Within r2SCAN, Co₅Pt₄ (space group I4/mmm) is found to have a highest magnetic moment on any atom of 2.17 μ_B, a saturation magnetization of 1.15 T, an unsigned degree of spin polarisation at E_F of 69 % and an energy of the lowest non-ferromagnetic order relative to the ferromagnetic state of 96 meV per magnetic atom.
A random substitutional alloy of Zr₂NiP₁.₅As₀.₅ (space group P6₃/mmc) was studied in r2SCAN, where its heat of formation equals -1.35 eV per atom.
τ-Ti₂Co₂₁B₆ was studied in r2SCAN, where its titanium 3d density of states at the Fermi energy per eV per titanium atom equals 0.41, its cobalt 3d density of states at the Fermi energy per eV per cobalt atom equals 0.90 and its boron 2p density of states at the Fermi energy per eV per boron atom equals 0.20.
Arsenic incorporated on the germanium sublattice in layered monoclinic GeSe₂ (site 4e at 0.16 0.5 0.3, in the growth that favours it most) was studied in r²SCAN+rVV10 with HSE06 band edges, where its defect formation energy at mid-gap equals 0.81 eV.
Within HSE06, LaZrS₃ (space group Pnma) is found to have a highest Zr on-site moment magnitude within atom-centered spheres of 0.24 μ_B.
Within Boltzmann equation in PET-MAD, on a structure that the potential relaxed and DFT didn't, InPS (space group P2₁3) (temperature: 300) is found to have a MLIP-BTE ⟨κ_lat⟩ at 300 K of 1.92 W m⁻¹ K⁻¹, a maximum directional lattice thermal conductivity κ_lat at T = 300 K (BTE with MLIP force constants) of 1.92 W m⁻¹ K⁻¹, a LTC in the most thermally resistive direction at 300 K from the phonon Boltzmann equation with MLIP force constants of 1.92 W m⁻¹ K⁻¹, a highest-to-lowest directional ratio of lattice thermal conductivity κ_l at 300 K obtained by solving the BTE with a machine learning potential (MLP) of 1.00, an isotropic average of κ_l at 300 K in the absence of isotopic disorder (MLFF-based Boltzmann transport calculation) of 1.92 W m⁻¹ K⁻¹ and a phonon ⟨Γ/ω⟩ at 300 K (MLIP, BTE) of 3.30 %.
Within r2SCAN, Pd₇AgGa₂ (space group I4/mmm) is found to have a Pd 4d orbital occupancy per atom of 9.4, a barycentre of the filled part of the Pd 4d band referenced to the Fermi energy of -2.42 eV, an Ag 4d orbital occupancy per atom of 9.8, a barycentre of the filled part of the Ag 4d band referenced to the Fermi energy of -4.19 eV, a Ga 4s orbital occupancy per atom of 1.2 and a barycentre of the filled part of the Ga 4s band referenced to the Fermi energy of -6.89 eV.
B1 YN was studied in B3LYP, where its heat of formation equals -1.89 eV per atom. Experiment gives it a formation enthalpy of -71.5 kcal/mol (fcc, 298 K).
Within r²SCAN+SOC, Ti₄MnBi₂ (space group I4/mcm) is found to have an orbital magnetic moment of titanium with spins along c of -0.014 μ_B, an orbital magnetic moment of manganese with spins along c of 0.015 μ_B and a Ti orbital magnetic moment (spin quantization axis along a) of -0.015 μ_B.
Within r²SCAN+U, TmCrTeO₆ (space group P-31c) (at 300 K) is found to have an intragrain lattice thermal conductivity along a for a grain size of 100 nm of 8.0 W m⁻¹ K⁻¹, a lattice thermal conductivity along the b axis within a single 100 nm grain of 8.0 W m⁻¹ K⁻¹ and a grain-interior phonon thermal conductivity parallel to c at 100 nm grain size of 6.7 W m⁻¹ K⁻¹.
Within HSE06, Na₂NiBr₄ (space group Pbam) is found to have a calculated E_g (direct) of 3.64 eV.
Within r²SCAN+rVV10, NaAgSnBr₄ (space group Imma) is found to have a splitting of the top two valence bands of 0.04 eV.
Electrons in Al5P3Se3 (space group Pmm2) was studied in r²SCAN+SOC, where its (S²σ/τ)_max at T = 300 K equals 5.9 ×10¹⁰ W/(m K² s), its (S²σ/τ)_max at T = 600 K equals 19 ×10¹⁰ W/(m K² s) and its (S²σ/τ)_max at T = 900 K equals 35 ×10¹⁰ W/(m K² s).
Within r²SCAN+SOC, a neutral copper monovacancy (next to 4 Ag and 8 Cu) in AgCu₃ (space group P4/mmm) (32-atom cell) is found to have a DOS within ~0.4 eV of E_F of 0.284 states/eV per atom.
Within r²SCAN with HSE06 band edges, aluminum incorporated on the indium sublattice in bixbyite In₂O₃ (space group Ia-3) (site 8a at 0 0 0) is found to have a trap level E_t − E_v (+/0) of 0.55 eV and a donor ionization energy (+/0) of 2.05 eV.
BaSrPtAl (space group R3m) was studied in r²SCAN+rVV10, where its volume-specific absorption cross-section σ_abs/V of a small sphere in H₂O (400–700 nm) equals 42 μm²/μm³ and its volume-specific absorption cross-section σ_abs/V of a small sphere in H₂O (700–1350 nm) equals 8.0 μm²/μm³.
Within r2SCAN, YTa(PO₄)₂(SO₄) (space group Cc) is found to have a largest component of the Pockels tensor of 3.04 pm/V, a maximum electro-optic figure of merit n³r of 14.3 pm/V and a maximum n³r/ε with ε along the applied field of 1.65 pm/V.
HfSSe (space group P3m1) (-2.4% biaxial strain in the (0001) plane) was studied in rVV10, where its softest optical mode frequency at q = 0 (negative if unstable) equals 18.88 cm-1.
Ga₄SiC₄ (space group P6₃mc) (+0.75% biaxial strain in the (0001) plane) was studied in GLLB-SC, where its electron effective mass equals 0.28 m₀.
Na₃Sr₂EuBiP₂ (space group Amm2) was studied in r²SCAN+rVV10, where its magnetization M equals 0.78 Bohr magnetons per atom.
Within r2SCAN, ScFeIr (space group Imma) is found to have a bare Drude plasma energy of 4.12 eV, a smallest principal Drude plasma energy ħω_p of 3.95 eV, a −ε′/ε″ (633 nm) of 0.01, a solar absorptance α_s (opaque) of 41 %, a daylight transmission at 10 nm thickness of 19 % and a spectral width of the hyperbolic regime of 0.00 eV.
Rb₅NaF₆ (space group C2/m) was studied in r²SCAN shifted to the HSE06 gap, where its photon energy at which the direct absorption coefficient reaches 1 μm⁻¹ equals 7.71 eV, its calculated E_onset − E_g equals 0.10 eV, its photon energy at which the direct absorption coefficient reaches 10 μm⁻¹ equals 8.66 eV, its absorption coefficient at 589 nm from direct transitions equals 0.00 per μm and its theoretical maximum power conversion efficiency of a 0.5 μm thick solar cell from direct absorption equals 0.0 %.
C11H12O4 (space group Cc) was studied in r²SCAN+rVV10, where its electron effective mass along b equals 4.1 m₀, its conduction-band effective mass normal to the (001) plane equals 5.7 m₀ and its electron effective mass m_e* along the a direction equals 22 m₀.
CaCoAgGe (space group P4/nmm) was studied in r2SCAN (remark: With all its spins parallel, the crystal lies 0.22 meV per spin above this order in r2SCAN, which is far less than in the model. So its spins don't follow the model, and none of these values can be relied on), where its magnetic ordering temperature in the mean-field approximation equals 40 K and its asymptotic Curie temperature equals -148 K.
Within r²SCAN shifted to the HSE06 gap, K4Ta2O7 (space group C2/m) is found to have a 589 nm refractive index for polarization 41° off the c-axis of 1.64, a refractive index n_b at 589 nm of 1.71 and an index of refraction at 589 nm along a principal axis tilted 31° from a of 1.71.
Within HSE06, CaB₂C₂ (space group I4/mcm) is found to have a magnetization M of 0.00 Bohr magnetons per atom.
Cs2CuMnCl6 (space group P4/nmm) was studied in r²SCAN+U+rVV10, where its saturation magnetization equals 0.18 T.
K₃YNp₂S₆ (space group C2/m) was studied in r²SCAN+rVV10, where its Np-site μ_spin magnitude (incl. SOC) equals 3.50 μ_B and its total spin mag. moment incl. SO coupling equals 7.74 μB per formula unit.
TiMnCoSi (space group F-43m) (at 300 K) was studied in r2SCAN, where its median heat-carrier MFP equals 42 nm, its median speed of heat-carrying phonons equals 3.5 km/s and its median lifetime of the phonons responsible for heat conduction equals 15 ps.
Within optB88-vdW, Sr4Zn2SbAsBi2 (space group Cm) (remark: doubtful: it includes the strain energy of another functional's geometry) is found to have a heat of formation of -0.84 eV per atom.
α-AgGaO2 (space group R-3m) (+1% uniaxial strain along [11-20]) was studied in GW (G₀W₀@HSE06), where its calculated minimum direct band gap equals 3.822 eV. In experiments on unstrained AgGaO2 (β, cristobalite structure, Pna21), the band gap is 2.18 eV.
Within MS-PBEl, indium incorporated on the silicon sublattice (site 2 of 5) in Ge₆Si₅C (space group Pmm2) (1 in 20) is found to have a DOS within ~0.4 eV of E_F of 0.097 states/eV per atom.